DFT results

## Be2TiO4 [R-3]
r2SCAN results
unit cell volume (hexagonal axes, 126 atoms): 1234 Å³

## La2NiMnO6 [P21/c]
r2SCAN+U results
unit cell volume: 233.6 Å³
number of atoms in the cell: 20

## CuAlHfTiO6 [R3]
SevenNet-l3i5 (machine-learned potential) results
unit cell volume (hexagonal axes, Z = 3): 314.7 Å³

## trigonal F6LiNpTl [P-31c]
r2SCAN+U results
unit cell volume (Z = 2): 329.4 Å³